Simulation summary

| Crystal | Symmetry | experiment | Functional | Result |
|---|---|---|---|---|
| W3Re | P4_2/mmc | - | r²SCAN | density of states within about 0.2 eV of the Fermi level 0.725 states/eV per atom; shear modulus (Hill average) 139.8 GPa; Young's modulus (Hill average) 367.3 GPa; elastic constant C11 602.1 GPa; elastic constant C12 192.2 GPa; elastic constant C13 189.6 GPa |
| Rb3Ga5Al4 | I-4m2 | - | r²SCAN | volume 25.3 Å³/atom |
| ZrGe | Cmcm | ZrGe (Pnma): band gap = 0 eV (metallic, no gap) | r²SCAN | computed band gap 0.00 eV |
| TiCuAl2 | P3m1 | - | r²SCAN | computed band gap 0.00 eV |